Simulation summary

Au2 Pd3 Pt2 (P-1, no. 2)
functional: r²SCAN
formation enthalpy: 0.0 eV atom⁻¹

Sc2SiSe (Cmcm)
functional: SevenNet-l3i5 (machine-learned potential)
formation enthalpy: -1.2 eV atom⁻¹

B1 Pd6 Sc2 (R-3m, no. 166)
functional: r²SCAN
volume: 15 Å^3/atom

Al1 Hf1 Rh1 (Pnma, no. 62)
functional: r²SCAN
N(E<sub>F</sub>) with SOC: 0.47 per eV per atom
cohesive energy with SOC: 5.87 eV atom⁻¹

MgZnGeO4 (Cmc21)
functional: MS1
hole effective mass (harmonic mean over directions): 1.576 m0

NiGe (P63/mmc)
functional: r²SCAN
mean vibrational wavenumber of the Ni sublattice: 195 1/cm
mean vibrational wavenumber of the Ge sublattice: 162 1/cm

I-42d MgSiAs2(101) on I-42d ZnSnP2(101), fit 2
functional: r²SCAN+rVV10 with HSE06 band edges
remark: not checked against measurements
valence-band offset (MgSiAs<sub>2</sub> minus ZnSnP<sub>2</sub>): -0.13 eV
conduction-band offset (MgSiAs<sub>2</sub> minus ZnSnP<sub>2</sub>): -0.09 eV

Al1 Ga1 Se6 Zn3 (R3, no. 146), N<sub>Se</sub> defect, Wyckoff 9b, (x, y, z) = (0.0, 0.34, 0.13)
functional: r²SCAN with HSE06 band edges
remark: further charges may be stable
free-to-bound emission linewidth at room temperature (electron capture in charge state 0): 0.39 eV